Computed values

We ran r2SCAN shifted to the HSE06 gap on Y3Ag4AsS8 [R-3m] and found that its refractive index at 589 nm (across c) is 3.76 and its refractive index at 589 nm (along c) is 3.30.
When 2H-lanthanum(II) bromide (at 300 K) is calculated with r2SCAN+rVV10, the lattice thermal conductivity within one 100 nm grain (a) is 4.4 W/(m K), the lattice thermal conductivity within one 100 nm grain (b) is 4.4 W/(m K) and the lattice thermal conductivity within one 100 nm grain (c) is 0.61 W/(m K).
We ran r2SCAN with spin–orbit coupling on V5Co [#65] and found that its orbital moments (spins along b, Co) is 0.040 μB and its orbital moments (spins along a, Co) is 0.038 μB.
When ErSnGe [#63] is calculated with DFT (PBEsol), the calculated band gap is 0.00 eV.
When Mg5TiO4(BO3)2 [Pmc21] is calculated with r2SCAN meta-GGA, the hole mass (along a) is 0.79 m_e and the hole mass (along c) is 42 m_e.
When KPd2O3 [R-3m] (at 600 K) is calculated with r2SCAN meta-GGA, the median speed (heat carriers along the worst direction) is 1.9 km/s and the median lifetime (heat carriers along the worst direction) is 7.6 ps.
When Sr4CaAl9 [#166] is calculated with r2SCAN meta-GGA, the resistivity times mean free path along worst axis is 73.6 ×10⁻¹⁶ Ω m².
When NiSnTe3 [#11] is calculated with r2SCAN+rVV10, the net moment is 0.00 μB per atom.
We ran r2SCAN+rVV10 on glassy Ge–As–Se (20 at.% Ge, 50 at.% As and 30 at.% Se) (remark: a learned potential made the glass) and found that its harmonic heat capacity (500 K) is 0.323 J/(g K) and its harmonic heat capacity (600 K) is 0.325 J/(g K).
We ran r2SCAN+rVV10 on C16H13Br2NO [#11] and found that its volume is 10.3 Å³ per atom.
When a sheet of Sn2GeSe6 is calculated with r2SCAN+SOC, the ionization potential is 6.17 eV.
When ordered Mg0.25Zn0.25Hg0.5Se0.25Te0.75 [#25] is calculated with MACE-MPA-0 (machine-learned potential), the lowest optical phonon at the zone centre (negative if imaginary) is 27.52 cm⁻¹.
When Cs8Au3Br4 [#12] is calculated with r2SCAN+rVV10, the distance to the next valence band of its spin is 2.85 eV.
We ran r2SCAN+rVV10 on Sr2MnGaTe5 [#36] and found that its quadrupole coupling size (Ga) is 10.4 MHz and its highest NQR line (Ga) is 5.79 MHz.
We ran r2SCAN meta-GGA on AgScSeS [#160] (remark: signs depend on the cell's orientation) and found that its Pockels coefficient (r22) is -2.54 pm/V, its Pockels coefficient (r33) is 0.63 pm/V, its Pockels coefficient (r51) is -0.27 pm/V and its Pockels coefficient (r13) is -0.14 pm/V.
We ran r2SCAN+U on CaVF6 [#2] and found that its elastic constant (C11) is 23.4 GPa, its elastic constant (C12) is -12.5 GPa, its elastic constant (C13) is 10.1 GPa, its elastic constant (C22) is 23.7 GPa, its elastic constant (C23) is 9.3 GPa and its elastic constant (C33) is 43.8 GPa.